DFT results

Within r2SCAN+U, KCrMoF7 in Cm is found to have a calculated direct band gap of 3.50 eV.
Within HSE, orthorhombic KCaCl₃ in Pnma is found to have a calculated direct band gap of 6.99 eV.
monoclinic CsSrSbSe₄ in P2₁ was studied in r2SCAN+rVV10, where its calculated direct band gap equals 1.74 eV.
Within HSE, trigonal NaAuSc₂O₄ in P3̄m1 is found to have a calculated direct band gap of 3.17 eV.
Within HSE, trigonal BaMnO₂ in P3₁21 is found to have a calculated direct band gap of 2.57 eV.
Within r²SCAN, orthorhombic RbNbTeO₆ in Imma is found to have a calculated direct band gap of 3.34 eV.
orthorhombic Na₂BeCl₄ in Cmcm was studied in GGA-PBE, where its calculated direct band gap equals 4.98 eV.
Within HSE, hexagonal KCuSe in P6₃/mmc is found to have a calculated direct band gap of 1.30 eV, a volumetric mass density of 4.08 g/cc and an energy relative to competing phases of -24 meV atom⁻¹.